HfZnPN [No. 166] by r²SCAN → formation energy -1.08 eV per atom
BaPdAs2 [No. 63] by r²SCAN → formation energy -0.93 eV per atom
Li2Cr(CO3)(PO4) [No. 4] by r²SCAN+U → formation energy -2.29 eV per atom
PbTiS3 [Pm-3m] by WC (remark: doubtful: it includes the strain energy of another functional's geometry) → formation energy -0.82 eV per atom